DFT results

Crystal & Space group & Method & Remark & Result \\
\hline
MnCo$_3$ & Pm-3m & MEAM (force field) & - & conventional cell volume (4 atoms) 44.66 Å³ \\
TaNbCo & P4/nbm & PBEsol & - & cell volume V (Z = 8) 361.8 Å³ \\
Ta2NbSiC4 & P3m1 & r2SCAN & - & cell volume 105.4 Å³; number of formula units Z 1 \\
TaNb$_5$ & Cmmm & r2SCAN & - & unit cell volume (12 atoms) 216.4 Å³; volume per atom 18.03 Å³ \\
Rb$_4$InP$_2$I & R-3m & r2SCAN+rVV10 & - & cell volume (hexagonal axes) 980.9 Å³; number of atoms in the cell 24; volume per atom 40.87 Å³ \\
HfTa$_2$SnSe$_8$ & P2/m & rVV10 & - & conventional cell volume (12 atoms) 307.9 Å³ \\
Sr$_2$AuGa$_3$ & P-6m2 & r2SCAN & - & cell volume (6 atoms) 154.9 Å³ \\
Li2TaVS6 & R3 & PET-OMAD-S (machine-learned potential) & - & unit-cell volume (hexagonal axes) 528.8 Å³; number of atoms in the cell 30 \\
U$_2$RhCd$_8$ & P4/mmm & PET-OMat-S (machine-learned potential) & - & unit cell volume 261.6 Å³; number of formula units Z 1 \\
Y4AsSb2Se & P2/m & r2SCAN & - & conventional cell volume (Z = 1) 216.3 Å³ \\
RbLiZn$_3$O$_4$ & Cm & r2SCANh & - & unit cell volume 225.5 Å³; number of atoms in the cell 18; volume per atom 12.53 Å³ \\
SrAgCu & P-6m2 & r2SCAN & - & unit cell volume 73.05 Å³; number of atoms in the cell 3 \\
Ho$_4$RuBr$_5$ & P4$_2$/nnm & r2SCAN+rVV10 & - & conventional cell volume 2254 Å³; number of formula units Z 8 \\
Li2Zn3P2H2 & Pmm2 & r2SCAN & - & cell volume V 1332 Å³; number of atoms in the cell 72 \\
Ta$_3$W$_3$Ti$_2$ & Immm & PBEsol & - & unit cell volume (16 atoms) 263.7 Å³ \\
La$_6$In$_2$CN & Fm-3m & PBEsol & - & cell volume V 1075 Å³; number of atoms in the cell 40; volume per atom 26.87 Å³ \\
In3AsSe6 & P-1 & r2SCAN+rVV10 & - & cell volume V 549.2 Å³; number of formula units Z 2 \\
rock-salt YP & Fm-3m & r2SCAN & - & unit cell volume (Z = 4) 183.4 Å³; volume per atom 22.92 Å³ \\
Ni$_2$Mo$_3$O$_8$ & P6$_3$mc & r2SCAN & doubtful: this method may have relaxed the cell to another structure than the given one & cell volume V (26 atoms) 290.3 Å³ \\
PtNi$_7$Si$_8$ & Cm & GFN1-xTB (tight binding) & doubtful: it relaxed to a cell whose proportions differ from the given one's by over 8% & conventional cell volume (Z = 2) 455.8 Å³; volume per atom 14.24 Å³ \\
Al2Si2O5F4 & P1 & r2SCAN & - & cell volume V (13 atoms) 141.4 Å³ \\
B4Al4N5P3 & Pm & PBE & - & unit cell volume 161.7 Å³; number of atoms in the cell 16 \\
BaMgAg$_2$As$_2$O$_8$ & P-3 & MACE-MPA-0 (machine-learned potential) & - & conventional cell volume 199.5 Å³; number of formula units Z 1 \\
scheelite-type CaMoO4 & I41/a & PBEsol & - & cell volume 305.9 Å³; number of formula units Z 4 \\
V$_4$C$_3$ & C2/m & r2SCAN-L & - & unit cell volume (14 atoms) 140.0 Å³ \\
Mg2ZrGeO6 & Pmm2 & PBEsol & - & conventional cell volume 126.6 Å³; number of atoms in the cell 10 \\
Rb$_2$Tl$_2$SnBr$_6$ & C2/m & r2SCAN+rVV10 & - & cell volume (Z = 2) 842.6 Å³ \\
Ge$_2$SeTe & P3m1 & PBEsol & - & unit-cell volume 286.6 Å³; number of atoms in the cell 12 \\
NiAlCu$_2$ & I-4m2 & r2SCAN & - & cell volume V (Z = 2) 93.13 Å³; volume per atom 11.64 Å³ \\
ScSe & P6$_3$/mmc & vdW-DF-cx & - & volume of the unit cell (4 atoms) 80.48 Å³; volume per atom 20.12 Å³ \\
PrFe$_4$B$_4$ & P4$_2$/n & r2SCAN & - & cell volume V (18 atoms) 197.3 Å³; volume per atom 10.96 Å³ \\
Ca$_3$RhBi$_3$ & C2/m & r2SCAN & - & volume of the conventional unit cell 873.9 Å³; number of atoms in the cell 28 \\